Calculated properties

compound	case	theory	remark	result
alpha-gallium nitride	pair made of a Ga-site vacancy and the F interstitial	r2SCAN meta-GGA	v_Ga–F_i(0) can rearrange into a lower defect; v_Ga–F_i can rearrange into a lower defect	ε(0/+) − E<sub>v</sub> 0.49 eV; ε(−/0) − E<sub>v</sub> 1.08 eV
coesite (silica)	N dopant on an O site, 8f site at (0.21, 0.46, 0.98)	HSE06 hybrid DFT	-	ε(0/+) − E<sub>v</sub> 1.23 eV; E<sub>c</sub> − ε(0/+) 6.48 eV; ε(−/0) − E<sub>v</sub> 3.54 eV; E<sub>c</sub> − ε(−/0) 4.17 eV